According to r2SCAN+rVV10, Cs3RhClF5 (space group Cm) has a total magnetic moment of 0.00 μB/formula unit.

At the r2SCAN+rVV10 level, NiTh (space group Cmcm) shows a total spin moment of 0.15 μB/formula unit.